Calculations on HfMo2Ti2S5Se5 [Cm, monoclinic] with rVV10 (remark: another spin order may be lower) yield a total magnetic moment of 0.51 μB/formula unit.

With r2SCAN+rVV10, we obtain for pyrite-type osmium ditelluride a total magnetic moment of 0.00 μB/formula unit.

Calculations on Th2S3 [Pnma] with r2SCAN meta-GGA yield a total magnetic moment of 0.3 μB/formula unit.

With r2SCAN+rVV10, we obtain for RhAsO [Pca2_1, orthorhombic] a total magnetic moment of 0.00 μB/formula unit.

Calculations on NaFe4Sb12 [Im-3, cubic] with DFT (PBE) (remark: other calculations of this phase find no net moment) yield a total magnetic moment of 2.97 μB/formula unit.

With r2SCAN+rVV10, we obtain for GeSi2 [I-4m2, tetragonal] a total magnetic moment of 0.00 μB/formula unit.

With HSE06 hybrid DFT, we obtain for ThCrS3 [Pnma] (remark: not the ground state) a total magnetic moment of 4.0 μB/formula unit.

With rev-vdW-DF2, we obtain for AsBrCl4 [P-43m, cubic] a total magnetic moment of 0.00 μB/formula unit.

With r2SCAN+rVV10, we obtain for Ga3Br5 [P1, triclinic] a total magnetic moment of 0.00 μB/formula unit.

With PBE+U, we obtain for LiPbCr2F9 [C2/c, monoclinic] a total magnetic moment of 0.00 μB/formula unit.

Calculations on KFeScS3 [P2_1/m, monoclinic] with r2SCAN meta-GGA yield a total magnetic moment of 0.00 μB/formula unit.

With r2SCAN meta-GGA, we obtain for GaMoO2 [P2/c, monoclinic] a total magnetic moment of 0.00 μB/formula unit.